| Compound | Space group | Functional | Result |
|---|---|---|---|
| CaCNi3 | No. 221 | MACE-MPA-0 (machine-learned potential) | volume of the unit cell (5 atoms) 61.82 Å³ |
| IBr | Cmcm | r2SCAN+rVV10 | volume of the unit cell (8 atoms) 291.8 Å³ |
| Ge3Te4 | No. 160 | rev-vdW-DF2 | volume of the unit cell (hexagonal axes, 21 atoms) 621.6 Å³; volume per atom 29.60 Å³ |
| BiCoO3 | No. 148 | r2SCAN+U | volume of the unit cell (hexagonal axes) 443.4 Å³; number of formula units Z 6; volume per atom 14.78 Å³ |
| half-Heusler MgNiBi | - | LDA | volume of the unit cell 230.6 Å³; number of atoms in the cell 12 |
| IrCu3 | No. 187 | vdW-DF-C09 | volume of the unit cell (4 atoms) 49.56 Å³ |
| PbSb2O6 | No. 162 | r²SCAN | volume of the unit cell 132.4 Å³; number of atoms in the cell 9 |
| AlN | No. 216 | revTPSS | volume of the unit cell 84.22 Å³; number of atoms in the cell 8 |
| rocksalt GaN | No. 225 | PET-OMat-S (machine-learned potential) | volume of the unit cell 78.15 Å³; number of formula units Z 4; volume per atom 9.768 Å³ |
| Hg2ZnSSe2 | Cm | PBE | volume of the unit cell 322.3 Å³; number of formula units Z 2; volume per atom 26.86 Å³ |
| La4Sn3 | No. 220 | r2SCAN+rVV10 | volume of the unit cell (28 atoms) 942.2 Å³ |
| K6InSn2 | No. 166 | r²SCAN | volume of the unit cell (hexagonal axes, Z = 3) 1163 Å³ |